First-principles data

crystal	symmetry	theory	remark	result
2D heterostructure MgPSe3/SiH	-	r2SCAN+rVV10 with HSE06 band edges	this method failed a lab check: barrier for holes	valence band offset of SiH with respect to MgPSe3 1.036 eV
InAl3N3Sb	#156	HSE06 hybrid DFT	without LO-TO splitting	top zone-centre optical mode 792 cm⁻¹